Crystal, Symmetry, Theory, Result
Y2MnC4, P-1, DFT (r2SCAN), elastic constant (C45) -2.6 GPa; elastic constant (C46) 5.5 GPa; elastic constant (C56) -8.3 GPa
Ba2Zn3Ga, Cm, DFT (r2SCAN), elastic constant (C46) 6.3 GPa